Computed values

Ba$_2$W$_2$N$_5$ (C2/m, No. 12) | DFT-r2SCAN | daylight through a 10 nm film 62 % | width of hyperbolic range 0.57 eV | mean interband ε2 from 800 to 2500 nm 1.4
Ag$_2$InBSe$_4$ (I-4, No. 82) | DFT-HSE06 | electronic permittivity 7.35 | refractive index 2.71 | birefringence 0.019 | reflectance below the gap 0.213 | electronic polarisability 30.5 Å³ per formula unit